Crystal & Space group & Functional & Remark & Result \\
\hline
Hg2 S4 Si1 & I$\bar{4}$2m, No. 121 & PBEsol & - & unit cell volume (14 atoms) 337.2 Å³ \\
Pb2ZrTiO6 & P4mm & BLYP & doubtful: it relaxed to a cell whose proportions differ from the given one's by over 8% & volume of the unit cell (10 atoms) 155.6 Å³ \\
Li2CdSiS2Se2 & Fmm2 & MACE-MPA-0 (machine-learned potential) & - & volume of the conventional unit cell 728.8 Å³; number of formula units Z 4 \\
ordered Ti$_{0.5}$Hf$_{0.5}$Ge & P$\bar{6}$m2, No. 187 & LDA & - & unit cell volume 67.22 Å³; number of atoms in the cell 4 \\